Calculated properties

Task: estimate the r2SCAN+U result for chromium oxide (Cr3O8) (Pnnm).
Answer: elastic stiffness constant C11 28.7 GPa, elastic stiffness constant C12 14.5 GPa, elastic stiffness constant C13 24.3 GPa, elastic stiffness constant C22 51.2 GPa, elastic stiffness constant C23 28.0 GPa and elastic stiffness constant C33 179 GPa

Task: estimate the r2SCAN+rVV10 result for HfSeS (P3m1).
Answer: elastic stiffness constant C11 139 GPa, elastic stiffness constant C12 26.8 GPa, elastic stiffness constant C13 8.5 GPa, elastic stiffness constant C33 36.5 GPa, elastic stiffness constant C44 10.5 GPa and elastic stiffness constant C14 -3.1 GPa

Q: What does r2SCAN+U give for gallium chromium molybdenum oxide (Ga2CrMoO6) (C2/c)?
A: The elastic stiffness constant C44 is 77.8 GPa, the elastic stiffness constant C55 is 65.3 GPa, the elastic stiffness constant C66 is 67.3 GPa, the elastic stiffness constant C15 is 0.2 GPa, the elastic stiffness constant C25 is 9.5 GPa and the elastic stiffness constant C35 is -2.8 GPa.

Q: What does r2SCAN meta-GGA give for Rh2CrGa (I4/mmm)?
A: The elastic stiffness constant C11 is 316 GPa, the elastic stiffness constant C12 is 108 GPa, the elastic stiffness constant C13 is 191 GPa, the elastic stiffness constant C33 is 261 GPa, the elastic stiffness constant C44 is 136 GPa and the elastic stiffness constant C66 is 114 GPa.